Calculated properties

r2SCAN+rVV10 run on RbAg₂PSe₄ (space group I4̄2m, no. 121) finished: electron effective mass = 0.19 m_0
r2SCAN run on LaF₃ (lanthanum fluoride) (space group Pmmn, no. 59) finished: largest ωLO among the polar modes = 477 cm^-1
PBEsol+D3(BJ)-ATM run on MgGa₂Se₄ (magnesium gallium selenide) (space group P4̄2m, no. 111) finished: static dielectric constant ε0 = 10.1
r2SCAN run on La₂Pd₆BAs (space group R3̄m, no. 166) finished: free-carrier plasma energy without interband screening = 2.66 eV, smallest eigenvalue of the unscreened plasma frequency tensor = 2.42 eV, ħω of the lowest plasmon = 10.32 eV, αs (opaque sample) = 48 %, light transmittance τv of a 10 nm layer = 30 %, bandwidth of hyperbolic dispersion = 0.00 eV
rigid-ion Morse (force field) run on Ca₃ZnO₄ (calcium zinc oxide) (space group Pm, no. 6) finished: bulk modulus = 89 GPa
r2SCAN run on Ce₃YS₄ (cerium yttrium sulfide) (space group Pm3̄m, no. 221) finished: volume per atom = 23.6 A^3/atom
r2SCAN+rVV10 run on C16H15N3O5 (space group P-1) finished: electron effective mass along [11̄0] = 6.7 m_0, electron effective mass along [110] = 13 m_0
r2SCAN with spin-orbit coupling in second variation run on xifengite (Fe₅Si₃) finished: μ_orb of the most magnetic atom (r2SCAN) = 0.052 μB